Al1 Sb1 Te1 Zn1 (space group R3m, #160), H interstitial, in the growth that favours it most by r2SCAN+rVV10 with HSE06 band edges => formation energy (E$_F$ = E$_g$/2) 1.72 eV